{"formula": "RuAsP", "sg": "Pmn2_1", "case": "Ru-99 Moessbauer spectrometry", "xc": "r2SCAN", "isomer shift at Ru nuclei with respect to a metallic Ru absorber [mm/s]": -0.32, "quadrupolar coupling constant at the Ru nucleus [mm/s]": 1.20, "Vzz at the Ru nucleus [×10²¹ V/m²]": 15.5, "ηQ(Ru)": 0.85}
{"formula": "RuCdLiF6", "sg": "P-31c", "case": "Ru-99 Moessbauer spectrometry", "xc": "r2SCAN", "isomer shift at Ru nuclei with respect to a metallic Ru absorber [mm/s]": -0.76, "quadrupolar coupling constant at the Ru nucleus [mm/s]": 1.49, "Vzz at the Ru nucleus [×10²¹ V/m²]": 19.2, "ηQ(Ru)": 0.00}
{"formula": "AlGaRu4Fe2", "sg": "P4/mmm", "case": "Ru-99 Moessbauer spectrometry", "xc": "r2SCAN", "isomer shift at Ru nuclei with respect to a metallic Ru absorber [mm/s]": -0.34}
{"formula": "NbVWRu", "sg": "F-43m", "case": "99Ru Mössbauer spectrum", "xc": "r2SCAN", "isomer shift at Ru nuclei with respect to a metallic Ru absorber [mm/s]": 0.07, "quadrupolar coupling constant at the Ru nucleus [mm/s]": 0.00}
{"formula": "RuAg2F8", "sg": "C2/m", "case": "Ru-99 Moessbauer spectrometry", "xc": "r2SCAN", "isomer shift at Ru nuclei with respect to a metallic Ru absorber [mm/s]": 0.02, "quadrupolar coupling constant at the Ru nucleus [mm/s]": 0.23, "Vzz at the Ru nucleus [×10²¹ V/m²]": 2.93, "ηQ(Ru)": 0.04}
{"formula": "BaRuIrGe2", "sg": "I-4m2", "case": "99Ru Mössbauer spectrum", "xc": "r2SCAN", "isomer shift at Ru nuclei with respect to a metallic Ru absorber [mm/s]": -0.54, "quadrupolar coupling constant at the Ru nucleus [mm/s]": 0.20, "Vzz at the Ru nucleus [×10²¹ V/m²]": 2.58, "ηQ(Ru)": 0.00}
{"formula": "AlRuIrO6", "sg": "P-31c", "case": "99Ru Mössbauer spectrum", "xc": "r2SCAN", "isomer shift at Ru nuclei with respect to a metallic Ru absorber [mm/s]": -0.17, "quadrupolar coupling constant at the Ru nucleus [mm/s]": 0.25, "Vzz at the Ru nucleus [×10²¹ V/m²]": 3.20, "ηQ(Ru)": 0.00}
{"formula": "Sr2TmRuO6", "sg": "P21/c", "case": "99Ru Mössbauer spectrum", "xc": "r2SCAN", "isomer shift at Ru nuclei with respect to a metallic Ru absorber [mm/s]": 0.09, "quadrupolar coupling constant at the Ru nucleus [mm/s]": 0.03, "Vzz at the Ru nucleus [×10²¹ V/m²]": 0.40, "ηQ(Ru)": 0.98}
{"formula": "Rh2RuZr5", "sg": "Pbam", "case": "Ru-99 Moessbauer spectrometry", "xc": "r2SCAN", "isomer shift at Ru nuclei with respect to a metallic Ru absorber [mm/s]": 0.04, "quadrupolar coupling constant at the Ru nucleus [mm/s]": -0.21, "Vzz at the Ru nucleus [×10²¹ V/m²]": -2.71, "ηQ(Ru)": 0.16}
{"formula": "Bi2RuTi6", "sg": "P-62m", "case": "Ru-99 Moessbauer spectrometry", "xc": "r2SCAN", "isomer shift at Ru nuclei with respect to a metallic Ru absorber [mm/s]": 0.41, "quadrupolar coupling constant at the Ru nucleus [mm/s]": 1.23, "Vzz at the Ru nucleus [×10²¹ V/m²]": 15.8, "ηQ(Ru)": 0.01}
{"formula": "YbRuIrGe2", "sg": "I-4m2", "case": "99Ru Mössbauer spectrum", "xc": "r2SCAN", "isomer shift at Ru nuclei with respect to a metallic Ru absorber [mm/s]": -0.51, "quadrupolar coupling constant at the Ru nucleus [mm/s]": 0.08, "Vzz at the Ru nucleus [×10²¹ V/m²]": 1.09, "ηQ(Ru)": 0.00}
{"formula": "La2RuRh4B4", "sg": "Fmmm", "case": "99Ru Mössbauer spectrum", "xc": "r2SCAN", "isomer shift at Ru nuclei with respect to a metallic Ru absorber [mm/s]": -0.17, "quadrupolar coupling constant at the Ru nucleus [mm/s]": 0.60, "Vzz at the Ru nucleus [×10²¹ V/m²]": 7.81, "ηQ(Ru)": 0.97}
{"formula": "InRu2Zr3", "sg": "P4/mmm", "case": "Ru-99 Moessbauer spectrometry", "xc": "r2SCAN", "isomer shift at Ru nuclei with respect to a metallic Ru absorber [mm/s]": 0.02, "quadrupolar coupling constant at the Ru nucleus [mm/s]": 0.27, "Vzz at the Ru nucleus [×10²¹ V/m²]": 3.50, "ηQ(Ru)": 0.00}